First-principles data

DFT (r2SCAN) gives MgGa6Al [P4/mmm] a width of the photon-energy range with hyperbolic dispersion of 0.00 eV and a mean interband ε″ (800–2500 nm) of 51.